{"formula": "PdCa₃O₄", "sg": "No. 65", "xc": "r2SCAN+rVV10", "total spin moment [μB/formula unit]": 0.00}
{"formula": "MgBaRaH₆", "sg": "No. 156", "xc": "DFT-r2SCAN", "total spin moment [μB/formula unit]": 0.00}
{"formula": "Mg5Te4Se", "sg": "P3m1", "xc": "r2SCAN+rVV10", "total spin moment [μB/formula unit]": 0.00}
{"formula": "Sc₄Si", "sg": "No. 57", "xc": "DFT-r2SCAN", "total spin moment [μB/formula unit]": 2.04}
{"formula": "CuRbCl₃", "sg": "No. 140", "xc": "DFT-r2SCAN", "total spin moment [μB/formula unit]": 0.00}
{"formula": "Bi₂In₂Pd₃Co₃", "sg": "No. 25", "xc": "revPBE", "remark": "another spin order may be lower", "total spin moment [μB/formula unit]": 2.73}
{"formula": "Be₃ZnSe₄", "sg": "No. 31", "xc": "DFT-r2SCAN", "total spin moment [μB/formula unit]": 0.00}
{"formula": "Al₈Fe₄La", "sg": "No. 139", "xc": "DFT-r2SCAN", "total spin moment [μB/formula unit]": 0.00}
{"formula": "Ga₃Mn₅", "sg": "No. 193", "xc": "DFT-PBE", "total spin moment [μB/formula unit]": 13.69}
{"formula": "Hf3TiN2", "sg": "Amm2", "xc": "DFT-r2SCAN", "total spin moment [μB/formula unit]": 0.00}
{"formula": "ReTiS₂Se₂", "sg": "No. 187", "xc": "LAK", "remark": "another spin order may be lower", "total spin moment [μB/formula unit]": 1.01}
{"formula": "Be₂SiS₄", "sg": "No. 121", "xc": "DFT-HSE06", "total spin moment [μB/formula unit]": 0.00}
{"formula": "K₂Sb₃Te₆", "sg": "No. 12", "xc": "r2SCAN+rVV10", "total spin moment [μB/formula unit]": 0.00}
{"formula": "RbK2Si3B2O10Cl", "sg": "P1", "xc": "DFT-r2SCAN", "total spin moment [μB/formula unit]": 0.00}
{"formula": "SnNi₄Sc", "sg": "No. 216", "xc": "DFT-r2SCAN", "total spin moment [μB/formula unit]": 0.00}
{"formula": "WPb₄BaO₈", "sg": "No. 118", "xc": "DFT-r2SCAN", "total spin moment [μB/formula unit]": 0.00}
{"formula": "KTlCl2", "sg": "Fd-3m", "xc": "r2SCAN+rVV10", "total spin moment [μB/formula unit]": 0.00}
{"formula": "ThB₂O₅", "sg": "No. 122", "xc": "DFT-HSE06", "total spin moment [μB/formula unit]": 0.00}
{"formula": "VBa₂O₄", "sg": "No. 139", "xc": "DFT-r2SCAN", "remark": "other calculations of this phase find no net moment", "total spin moment [μB/formula unit]": 1.00}
{"formula": "MnNa₂O₂F", "sg": "No. 12", "xc": "DFT-r2SCAN", "total spin moment [μB/formula unit]": 0.00}
{"formula": "BeBaO₂", "sg": "No. 227", "xc": "DFT-HSE06", "total spin moment [μB/formula unit]": 0.00}
{"formula": "V₂HgCl₄", "sg": "No. 12", "xc": "r2SCAN+U+rVV10", "total spin moment [μB/formula unit]": 0.00}
{"formula": "GaPtI₇", "sg": "No. 2", "xc": "r2SCAN+D4", "total spin moment [μB/formula unit]": 0.00}
{"formula": "GdSiO", "sg": "R-3m", "xc": "SCAN0", "remark": "other calculations of this phase find no net moment", "total spin moment [μB/formula unit]": 7.00}
{"formula": "SnPuRbBr₆", "sg": "No. 149", "xc": "r2SCAN+U", "total spin moment [μB/formula unit]": 5.00}
{"formula": "SrLa2SnO6", "sg": "R-3", "xc": "DFT-HSE06", "total spin moment [μB/formula unit]": 0.00}
{"formula": "Pd₆Ni₂Te", "sg": "No. 71", "xc": "DFT-r2SCAN", "total spin moment [μB/formula unit]": 2.50}
{"formula": "Al₄FeO₇", "sg": "No. 63", "xc": "r2SCAN+U", "total spin moment [μB/formula unit]": 0.00}
{"formula": "YGdI₆", "sg": "No. 148", "xc": "r2SCAN+rVV10", "total spin moment [μB/formula unit]": 7.00}
{"formula": "Bi₅Pt₂La₅", "sg": "No. 164", "xc": "r2SCAN+D4", "total spin moment [μB/formula unit]": 0.00}
{"formula": "CoIr₂", "sg": "No. 12", "xc": "SOGGA", "remark": "other calculations of this phase find no net moment", "total spin moment [μB/formula unit]": 1.78}
{"formula": "In₂CuGeO₆", "sg": "No. 187", "xc": "LDA+U", "remark": "another spin order may be lower", "total spin moment [μB/formula unit]": 1.13}